DFT results

[r2SCAN+U] Cs2UCl5F (Cm): m*_DOS (electrons) = 10 m_e, effective density of states in the conduction band at room temperature = 8.5e+20 per cm³, E(next same-spin CB) − E(lowest CB) = 0.00 eV, energy distance to the bottom of the conduction band of opposite spin = 0.78 eV, hole effective mass mh* = 45 m_e, hole DOS mass mdh = 10 m_e